Simulation summary

[PET-OMAD-S (machine-learned potential)] Sc3InN4 (Pmmm): unit cell volume (8 atoms) = 92.02 Å³
[PBE+U] Eu2SiS4 (P2_1/m, #11): unit cell volume (Z = 2) = 343.8 Å³
[DFT-PBE] Mn3Co3S8 (R-3m, #166): unit cell volume (hexagonal axes, 42 atoms) = 651.4 Å³
[DFT-r2SCAN] AgPd(SO4)2 (P-1): unit cell volume (Z = 1) = 143.3 Å³, volume per atom = 11.94 Å³
[DFT-r2SCAN] InAsO4 (I4_1/a, #88): unit cell volume (24 atoms) = 261.2 Å³
[DFT-r2SCAN] Fe3Rh2 (C2/m, #12): unit cell volume = 130.3 Å³, number of atoms in the cell = 10
[HSEsol+SOC] Al2SiSe (R-3m, #166): unit cell volume (hexagonal axes) = 216.0 Å³, number of atoms in the cell = 12
[DFT-r2SCAN] EuSiF6 (R-3m, #166): unit cell volume (hexagonal axes) = 281.3 Å³, number of atoms in the cell = 24
[DFT-PBEsol] Y3Se (C2/m, #12): unit cell volume (8 atoms) = 226.5 Å³, volume per atom = 28.31 Å³
[DFT-r2SCAN] RaPt (P6_3/mmc, #194): unit cell volume (4 atoms) = 130.0 Å³
[DFT-HSE06] Al5P4Sb (I-4): unit cell volume = 440.1 Å³, number of formula units Z = 2
[PET-OMat-S (machine-learned potential)] Pt5GeP (P4/mmm, #123): unit cell volume (7 atoms) = 109.6 Å³, volume per atom = 15.66 Å³
[DFT-PBEsol] VNb2TaC4 (Pmmm, #47): unit cell volume (8 atoms) = 84.05 Å³
[DFT-r2SCAN] Y3Ni4Sn2 (C2/m): unit cell volume (Z = 2) = 348.3 Å³
[PET-OMat-S+D3(BJ) (machine-learned potential)] 2H-GaSb: unit cell volume = 115.3 Å³, number of formula units Z = 2
[DFT-PBEsol] ThTl3 (Pm-3m, #221): unit cell volume = 106.8 Å³, number of atoms in the cell = 4
[DFT-PBEsol] Cs2NaSbSe4 (I-42m): unit cell volume = 546.4 Å³, number of atoms in the cell = 16
[DFT-r2SCAN] MgPt2Zn2Ga2 (R-3m, #166): unit cell volume (hexagonal axes, Z = 3) = 333.5 Å³
[DFT-r2SCAN] Pd3Te2 (R32, #155): unit cell volume (hexagonal axes, 15 atoms) = 323.0 Å³
[DFT (LDA)] Ta3Cu2 (I4/mmm, #139): unit cell volume (10 atoms) = 149.0 Å³, volume per atom = 14.90 Å³
[SevenNet-l3i5 (machine-learned potential)] ordered Mg0.5Zn0.5O (Pmc2_1, #26): unit cell volume (8 atoms) = 98.69 Å³
[DFT-r2SCAN] Sc2Cu3Ga5 (Cmc2_1, #36): unit cell volume (40 atoms) = 624.4 Å³, volume per atom = 15.61 Å³
[PET-OMat-S (machine-learned potential)] Sc4PTe4 (I4/m, #87): unit cell volume (Z = 2) = 478.4 Å³
[HISS] Hf2HgI2Br2 (C2/m, #12): unit cell volume (Z = 2) = 477.2 Å³, volume per atom = 34.09 Å³